First-principles data

SrNi<sub>2</sub>As<sub>2</sub> (I4/mmm, tetragonal) by r2SCAN+rVV10 → volume of the conventional unit cell 178.4 Å³, number of formula units Z 2